Simulation summary

Formula; Symmetry; System; Functional; Cubic forces at classical thermal displacements percent of harmonic; Four phonon percent of heat carrying phonons scattering; Tunnelling percent of conductivity
Cu2ZnSiS4; Pc; at 300 K; r2SCAN; 19; 12; 2
AgSe₃I; Pmna, No. 53; for T = 300 K; r2SCAN+rVV10; 22; 18; 23
ScAl(BO₃)₂; R3̄, No. 148; for T = 600 K; r2SCAN; 17; 7; 7
CuMgCr4Se8; F-43m; at 600 K; r2SCAN; 26; 12; 5